Computed values

compound & space group & functional & mean distance from Si to its 4 nearest neighbours [Å] \\
\hline
Be2SiGeP3Sb & P1 & HSE & 2.338 \\